Within r2SCAN, the Ti-Rh compound TiRh (space group Cmcm, no. 63) is found to have a volume of the conventional unit cell of 241.2 Å³, a number of atoms in the cell of 16 and a volume per atom of 15.07 Å³. Within PBEsol, Hf2Ru3N5 (space group I4/mmm) is found to have a volume of the conventional unit cell (20 atoms) of 206.7 Å³. Within HSE06, Rb2LiCrI6 (rubidium lithium chromium iodide) (space group P-3m1, no. 164) is found to have a volume of the unit cell (10 atoms) of 403.7 Å³. Within r2SCAN+rVV10, Hf3C2 (hafnium carbide) (space group C2/m, no. 12) is found to have a unit cell volume of 296.2 Å³ and a number of atoms in the cell of 20. Within r2SCAN, the Lu-Cu-Ga compound LuCuGa2 (space group Cmcm, no. 63) is found to have a unit cell volume of 268.5 Å³ and a number of atoms in the cell of 16. K5AuCO (space group R3m, no. 160) was studied in PBE (remark: doubtful), where its volume of the conventional unit cell (hexagonal axes, 24 atoms) equals 834.5 Å³. CdHgS2 (cadmium mercury sulfide) (space group P3m1, no. 156) was studied in LDA, where its unit cell volume equals 96.87 Å³ and its number of formula units Z equals 1. Within r2SCAN, BaCaPb2Sn2 (space group R-3m) is found to have a unit cell volume (hexagonal axes) of 637.2 Å³ and a number of atoms in the cell of 18. Within r2SCAN+rVV10, GaPBr4Cl4 (space group I-4, no. 82) is found to have a volume of the conventional unit cell (20 atoms) of 626.6 Å³ and a volume per atom of 31.33 Å³. Within r2SCAN+U, Li2MnV(PO4)2F2 (space group P-1) is found to have a volume of the unit cell (Z = 1) of 174.4 Å³. Within HSEsol, Sr2Br3 (space group P63mc) is found to have a unit cell volume (20 atoms) of 643.2 Å³. Within r2SCAN-L, the Ba-Mg-Hg-Al compound BaMgHg2Al2 (space group P-3m1, no. 164) is found to have a unit cell volume (Z = 1) of 150.6 Å³. MgZn2N2 (magnesium zinc nitride) (space group P-3m1, no. 164) was studied in HSE06, where its unit cell volume equals 54.61 Å³ and its number of formula units Z equals 1. In3GaN3As (space group Amm2, no. 38) was studied in PBEsol, where its unit-cell volume equals 272.7 Å³ and its number of formula units Z equals 2. SnWO5 (tin tungsten oxide) (space group Amm2, no. 38) was studied in rMS-RPBEl, where its unit cell volume equals 201.3 Å³ and its number of atoms in the cell equals 14. Ba2SrHgO4 (barium strontium mercury oxide) (space group P2/m, no. 10) was studied in PET-OMat-S (machine-learned potential), where its volume of the unit cell equals 163.2 Å³ and its number of atoms in the cell equals 8. LiScS2 (lithium scandium sulfide) (space group R-3m, no. 166) was studied in r2SCAN, where its cell volume V (hexagonal axes, 12 atoms) equals 215.0 Å³. Pb3Si3Ge2 (space group Pmm2, no. 25) was studied in BEEF-vdW, where its unit-cell volume equals 235.5 Å³, its number of formula units Z equals 1 and its volume per atom equals 29.43 Å³. InAlO3 (space group R32) was studied in optB88-vdW, where its volume of the conventional unit cell (hexagonal axes) equals 331.0 Å³ and its number of atoms in the cell equals 30. Within r2SCAN+rVV10, ZrTe2 (zirconium telluride) (space group P-3m1, no. 164) is found to have a cell volume V of 93.08 Å³, a number of atoms in the cell of 3 and a volume per atom of 31.03 Å³. BaHfSe3 (barium hafnium selenide) (space group Amm2, no. 38) was studied in SCAN, where its cell volume V (Z = 2) equals 281.2 Å³ and its volume per atom equals 28.12 Å³. Within r2SCAN, Ga2Al2N3P (space group P3m1, no. 156) is found to have a volume of the conventional unit cell (8 atoms) of 102.1 Å³. Within PET-OMat-S+D3(BJ) (machine-learned potential), ordered LaPtI0.75Br0.25 (space group Cm, no. 8) is found to have a volume of the conventional unit cell (24 atoms) of 749.9 Å³. Within r2SCAN, Zr3Ni (space group Cmcm) is found to have a conventional cell volume of 318.6 Å³, a number of formula units Z of 4 and a volume per atom of 19.91 Å³.